Ba2Ru2ZnSb4 (P-4m2) by r2SCAN → unit cell volume 240.7 Å³, number of atoms in the cell 9
HfGeSe3 (Pnma) by r2SCAN+rVV10 → volume of the conventional unit cell (20 atoms) 519.6 Å³, volume per atom 25.98 Å³